With LDA, we obtain for InB₂N₃ (P3m1) a volume of 8.5 Å³ per atom.
Calculations on Tb₂Al₃Ge₄ (Cmce) with r2SCAN yield a plasma frequency of 3.58 eV, a rms Fermi velocity of 6.44 ×10⁵ m/s, a resistivity times mean free path of 28.1 ×10⁻¹⁶ Ω m², a lowest plasma frequency of 1.84 eV, a highest plasma frequency of 5.07 eV and a resistivity times mean free path along best axis of 17.4 ×10⁻¹⁶ Ω m².
Calculations on SrNiIrZn (R3m) with r2SCAN yield a states at the Fermi level of 0.53 per eV per atom.
Calculations on Ba₃BPS₇ (Pnma) (at 300 K) with r²SCAN+rVV10 yield a frequency below which heat is carried in 100 nm grains (50%) of 36 cm-1 and a frequency below which heat is carried in 100 nm grains (90%) of 118 cm-1.
With r2SCAN, we obtain for BaAu₂Ga₅ (C2/m) a calculated band gap with spin-orbit coupling of 0.00 eV.
With r²SCAN+rVV10, we obtain for a CsCl-type SmRh (110)/cubic FeCo (110) stack a work of separation of 3.12 J/m², a shortest distance across of 2.62 Å and a contact potential of -1.62 eV.
Calculations on WMo₃ (Fm-3m) with PBEsol+SOC yield an electron phonon coupling lambda of 0.38, a three lowest branches share of lambda of 24 %, a superconducting temperature of 0.28 K, a superconducting temperature anisotropic of 0.37 K, a superconducting temperature by McMillan's formula of 0.31 K and a superconducting temperature by Allen and Dynes formula of 0.32 K.
Calculations on AgBrF (C2/c) with r2SCAN yield a volume of 22.0 Å³ per atom.